r2SCAN+rVV10 predicts that C7H9FO3 (P212121) has a conventional cell volume of 718.4 Å³, a number of atoms in the cell of 80 and a volume per atom of 8.980 Å³.
HSE06+D3 predicts that AuI (P4/nmm, tetragonal) has a conventional cell volume (4 atoms) of 110.6 Å³.
rVV10 gives ThRh<sub>3</sub> (Pm-3m, cubic) a conventional cell volume of 72.96 Å³ and a number of atoms in the cell of 4.
r2SCAN+rVV10 gives Zn<sub>2</sub>SbBF<sub>4</sub> (P2<sub>1</sub>2<sub>1</sub>2<sub>1</sub>, orthorhombic) a conventional cell volume (32 atoms) of 560.6 Å³ and a volume per atom of 17.52 Å³.
r2SCAN gives Ba<sub>3</sub>SnO<sub>5</sub> (I4/mcm, tetragonal) a conventional cell volume (Z = 4) of 664.6 Å³.
r2SCAN+rVV10 gives Cs2LiCoH6 (P-3m1) a conventional cell volume of 149.7 Å³ and a number of formula units Z of 1.
r2SCAN+rVV10 predicts that SnGe<sub>3</sub> (P-4m2, tetragonal) has a conventional cell volume of 101.9 Å³, a number of formula units Z of 1 and a volume per atom of 25.47 Å³.
PBEsol gives tetragonal Cu2 S4 Ti1 Zn1 (I-42m) a conventional cell volume of 295.3 Å³ and a number of formula units Z of 2.
r2SCAN+rVV10 gives OsOF4 (P212121) a conventional cell volume of 636.5 Å³, a number of atoms in the cell of 48 and a volume per atom of 13.26 Å³.
r2SCAN+rVV10 gives C12H12Cl3N2Sb (P-1) a conventional cell volume (60 atoms) of 703.8 Å³.
HSE06 gives YPt<sub>4</sub>Ag (F-43m, cubic) a conventional cell volume of 424.0 Å³, a number of formula units Z of 4 and a volume per atom of 17.67 Å³.
r2SCAN predicts that RhCd (Pm-3m) has a conventional cell volume (2 atoms) of 32.56 Å³ and a volume per atom of 16.28 Å³.